1. In4SbP3 in No. 121: HSE06 calculated band-gap energy 0.9 eV
2. Sc10As3P3 in No. 189: r2SCAN shortest Sc–P distance 2.63 Å, shortest Sc–As distance 2.66 Å, closest Sc–Sc contact distance 2.76 Å
3. MgAg12In3 in No. 123: r2SCAN absorption cross section per unit volume of a small sphere in water from 400 to 700 nm 22 μm²/μm³, absorption cross section per unit volume of a small sphere in water from 700 to 1350 nm 1.5 μm²/μm³
4. ScCuAg in No. 107: PBEsol (ρλ)_avg over directions 14.75 10⁻¹⁶ Ω m², (ρλ)_ab 14.31 10⁻¹⁶ Ω m², product of resistivity and electron mean free path along the c direction 15.72 10⁻¹⁶ Ω m², Poisson's ratio (Voigt–Reuss–Hill average) 0.321